DFT results

Task: estimate the r2SCAN+rVV10 result for (N₂H₅)₂(C₆O₄Cl₂) (P2₁/c, #14).
Answer: hull distance 303 meV per atom, cohesive energy 4.36 eV atom⁻¹ and ρ_calc 1.91 g/cm^3

Q: What does r2SCAN+rVV10 give for MgSe₄SnZn (I4̄, #82)?
A: The hull distance is 43 meV per atom, the cohesive energy is 3.34 eV atom⁻¹, the ρ_calc is 4.72 g/cm^3 and the formation energy per atom including spin-orbit coupling is -0.802 eV atom⁻¹.

Q: What does r2SCAN+rVV10 give for TlAgPbAs2S5 (P-1)?
A: The hull distance is 0.0 meV per atom, the cohesive energy is 3.36 eV atom⁻¹, the ρ_calc is 5.78 g/cm^3 and the formation energy per atom including spin-orbit coupling is -0.307 eV atom⁻¹.
Experiment gives it a density of 5.8 g/cm³ (hatchite, calculated from X-ray cell).

Q: What does r2SCAN+rVV10 give for Ba₂Br₃Cl (P4̄m2, #115)?
A: The hull distance is 49 meV per atom, the cohesive energy is 4.35 eV atom⁻¹ and the ρ_calc is 4.20 g/cm^3.

Task: estimate the DFT (r2SCAN) result for InS₆Y₃ (Pnnm, #58).
Answer: hull distance 12 meV per atom, cohesive energy 5.24 eV atom⁻¹ and ρ_calc 4.45 g/cm^3

Q: What does DFT (r2SCAN) give for La₂MgO₆Ti (P2₁/c, #14)?
A: The hull distance is 0.0 meV per atom, the cohesive energy is 6.70 eV atom⁻¹ and the ρ_calc is 6.06 g/cm^3.

Task: estimate the r2SCAN+rVV10 result for Bi₂Cs₄O₅ (Cm, #8).
Answer: hull distance 28 meV per atom, cohesive energy 3.54 eV atom⁻¹, ρ_calc 5.74 g/cm^3 and formation energy per atom including spin-orbit coupling -1.450 eV atom⁻¹

Task: estimate the DFT (r2SCAN) result for AlKO₈Pt₃ (Cm, #8).
Answer: hull distance 0.0 meV per atom, cohesive energy 4.74 eV atom⁻¹, ρ_calc 8.52 g/cm^3 and formation energy per atom including spin-orbit coupling -1.354 eV atom⁻¹

Task: estimate the r2SCAN+U result for MnO₄U (Imma, #74).
Answer: hull distance 17 meV per atom and ρ_calc 7.57 g/cm^3
Measurements on it find a density of 7.38 g/cm³ (directly measured, about 2% below X-ray density).

Task: estimate the DFT (r2SCAN) result for half-Heusler ErPtSb (remark: 4f levels left out).
Answer: hull distance 0.0 meV per atom, ρ_calc 11.55 g/cm^3 and formation energy per atom including spin-orbit coupling -1.360 eV atom⁻¹

Q: What does DFT (r2SCAN) give for Ra3CdGe2O8 (P-3m1)?
A: The hull distance is 7 meV per atom, the cohesive energy is 4.93 eV atom⁻¹, the ρ_calc is 7.55 g/cm^3 and the formation energy per atom including spin-orbit coupling is -2.359 eV atom⁻¹.

Task: estimate the DFT (r2SCAN) result for As₂KO₈Pu (C2/m, #12).
Answer: hull distance 89 meV per atom, cohesive energy 4.61 eV atom⁻¹, ρ_calc 4.17 g/cm^3 and formation energy per atom including spin-orbit coupling -1.923 eV atom⁻¹

Task: estimate the DFT (r2SCAN) result for Pb2BiTaO6 (R-3).
Answer: hull distance 78 meV per atom, cohesive energy 5.18 eV atom⁻¹, ρ_calc 9.92 g/cm^3 and formation energy per atom including spin-orbit coupling -1.772 eV atom⁻¹

Task: estimate the r2SCAN+U result for F₆MoZn (R3̄, #148).
Answer: hull distance 0.0 meV per atom and ρ_calc 4.35 g/cm^3

Q: What does DFT (r2SCAN) give for AgCaSr (I4mm, #107)?
A: The hull distance is 48 meV per atom, the cohesive energy is 2.42 eV atom⁻¹ and the ρ_calc is 3.82 g/cm^3.

Q: What does r2SCAN+rVV10 give for Rb3NbBr8 (P63mc)?
A: The hull distance is 40 meV per atom, the cohesive energy is 3.24 eV atom⁻¹ and the ρ_calc is 4.00 g/cm^3.